1. ullmannite-type IrSbS: vdW-DF3-opt2 volume of the conventional unit cell 224.2 Å³, number of formula units Z 4, volume per atom 18.68 Å³
2. LaAgZnAs₂ (P3m1, #156): r2SCAN+rVV10 unit cell volume (5 atoms) 112.4 Å³
3. TiVC (I-42d, #122): DFT-r2SCAN unit cell volume 288.0 Å³, number of atoms in the cell 24
4. MgPb2Se3 (P-3m1): DFT-PBEsol unit-cell volume (Z = 2) 308.4 Å³, volume per atom 25.70 Å³
5. HfCo₃B (Pm-3m, #221): DFT-r2SCAN cell volume (5 atoms) 56.65 Å³
6. SrPbHfTiO₆ (Pmmm, #47): MACE-MPA-0 (machine-learned potential) conventional cell volume 133.4 Å³, number of formula units Z 1
7. Ba₂LaRuO₆ (P-1, #2): DFT-PBEsol cell volume V 154.0 Å³, number of formula units Z 1
8. TaSi₅C₄Ge₂ (P3m1, #156): DFT-PBEsol cell volume (12 atoms) 161.1 Å³
9. Hg₃ZnSe₂Te₂ (Pmm2, #25): r2SCANh unit cell volume 242.2 Å³, number of formula units Z 1
10. In4GaN5 (Imm2): DFT-r2SCAN unit cell volume 293.6 Å³, number of formula units Z 2
11. Ag₅Sn₂Cl₉ (I4/mmm, #139): DFT-r2SCAN unit cell volume 819.5 Å³, number of atoms in the cell 32
12. PtSe₂O₈ (C2/m, #12): HSE06+D3 volume of the unit cell 330.1 Å³, number of formula units Z 2, volume per atom 15.00 Å³
13. InGa₂N₃ (P3m1, #156): SevenNet-0 (machine-learned potential) unit cell volume (6 atoms) 78.80 Å³
14. Ruddlesden-Popper Rb₂CdCl₄: DFT-r2SCAN unit cell volume (14 atoms) 442.6 Å³
15. NiPdSi₂ (P2₁/m, #11): SevenNet-0 (machine-learned potential) unit cell volume (Z = 2) 109.9 Å³, volume per atom 13.74 Å³
16. PdRe₂O₈ (C222₁, #20): rev-vdW-DF2 unit cell volume 695.6 Å³, number of formula units Z 4